Formula	Symmetry	Theory	Result
CoNi5Ge3	Amm2	MACE-MPA-0 (machine-learned potential)	G_VRH 64.56 GPa; isotropic Young's modulus in the Voigt–Reuss–Hill (VRH) scheme 172.7 GPa; polycrystalline Poisson's ratio ν (Hill average) 0.337; longitudinal sound velocity vl (polycrystalline) 5.445 km s⁻¹; shear sound speed (polycrystalline) 2.699 km s⁻¹; θD from the mean sound velocity 395.3 K
LaYCuZn	F-43m	PET-OMat-S (machine-learned potential)	G_VRH 22.38 GPa; isotropic Young's modulus in the Voigt–Reuss–Hill (VRH) scheme 59.19 GPa; elastic stiffness coefficient c11 79.53 GPa; elastic stiffness coefficient c12 43.57 GPa; elastic stiffness coefficient c44 25.91 GPa; polycrystalline Poisson's ratio ν (Hill average) 0.322
Ca2GeO4	P21/c	SevenNet-0 (machine-learned potential)	G_VRH 35.98 GPa; isotropic Young's modulus in the Voigt–Reuss–Hill (VRH) scheme 94.40 GPa; polycrystalline Poisson's ratio ν (Hill average) 0.312; longitudinal sound velocity vl (polycrystalline) 5.896 km s⁻¹; shear sound speed (polycrystalline) 3.084 km s⁻¹; θD from the mean sound velocity 430.4 K
TiIrRhZn	F-43m	PET-OMat-S (machine-learned potential)	G_VRH 95.41 GPa; isotropic Young's modulus in the Voigt–Reuss–Hill (VRH) scheme 248.2 GPa; maximum zone-centre phonon frequency ω_max of the modelled cell 233.2 cm⁻¹; polycrystalline Poisson's ratio ν (Hill average) 0.301; longitudinal sound velocity vl (polycrystalline) 5.310 km s⁻¹; shear sound speed (polycrystalline) 2.835 km s⁻¹